hexagonal ordered Ta$_{0.5}$Nb$_{0.5}$S$_2$ (space group P$\bar{6}$m2, hexagonal) / r2SCAN+rVV10 / unit cell volume (6 atoms) 117.2 Å³
HgPbZn3S3Te2 (space group Cm) / DFT-r2SCAN / cell volume (Z = 2) 529.1 Å³
orthorhombic (HCl)(HI)$_2$ (space group Cmc2$_1$, orthorhombic) / r2SCAN+rVV10 / conventional cell volume (24 atoms) 607.0 Å³ / volume per atom 25.29 Å³
La4Sb3As (space group Cmmm) / r2SCAN+rVV10 / cell volume 535.5 Å³ / number of atoms in the cell 16 / volume per atom 33.47 Å³